Simulation summary

compound, space group, theory, result
VWB2, Imm2, GGA-PBEsol, unit cell volume (8 atoms) 82.73 Å³
Chevrel phase Mo6CaS8, -, GGA-PBEsol, volume of the unit cell (hexagonal axes) 801.0 Å³; number of formula units Z 3; volume per atom 17.80 Å³
trigonal YGaCl, P-3m1, r2SCAN+rVV10, unit cell volume 143.1 Å³; number of formula units Z 2
tetragonal Pt4AlSi, P4/nmm, r²SCAN, unit cell volume (12 atoms) 187.9 Å³
cooperite (PtS), -, HSE06+D3, cell volume 71.96 Å³; number of atoms in the cell 4
orthorhombic ScAlNb2Te6, Imm2, r2SCAN+rVV10, unit cell volume 2258 Å³; number of formula units Z 8
tetragonal W4Nb3, I4/mmm, PET-OMat-S (machine-learned potential), unit cell volume 237.8 Å³; number of atoms in the cell 14; volume per atom 16.98 Å³
tetragonal CsO4I, I41/amd, GGA-PBEsol, cell volume (Z = 4) 524.4 Å³; volume per atom 21.85 Å³
triclinic Mg4Al3GaAs4O4, P1, r²SCAN, unit-cell volume (16 atoms) 267.0 Å³; volume per atom 16.69 Å³
rhombohedral LiMoS2, R-3m, r²SCAN, "conventional cell volume (hexagonal axes, Z = 3) 184.9 Å³; volume per atom 15.41 Å³"
Hf3As4, C2/m, r²SCAN, volume of the unit cell (14 atoms) 310.4 Å³
monoclinic Tl2Ti4O9, C2/m, r²SCAN, unit cell volume (Z = 4) 840.0 Å³
cubic Mg3NP, Pm-3m, GAM, volume of the unit cell (Z = 1) 73.15 Å³
AuCu2, I4/mmm, PET-OMAD-S (machine-learned potential), unit cell volume (6 atoms) 79.50 Å³
NaIF2, P63/mmc, r²SCAN, unit cell volume (Z = 2) 166.8 Å³
tetragonal VNi5As, P4/mmm, SevenNet-0 (machine-learned potential), cell volume V (Z = 1) 86.00 Å³